DFT results

Crystal; Symmetry; Case; Theory; Result
trigonal W₂TaN₃; P31m; -; PET-OMAD-S (machine-learned potential); "second-order elastic constant C44 59.10 GPa; isotropic Poisson ratio (VRH) 0.389; longitudinal sound speed in the polycrystalline material 5.152 km s⁻¹; v_t (polycrystal) 2.198 km s⁻¹; Θ_D (elastic) 323.5 K"
SrMg2N2; P-3m1; Fe on Mg's site, in the growth that favours it most; r²SCAN with HSE06 band edges; "formation energy in the 0 charge state with the Fermi level at the valence band maximum 1.52 eV; formation energy in the -1 charge state with the Fermi level at the valence band maximum 4.45 eV"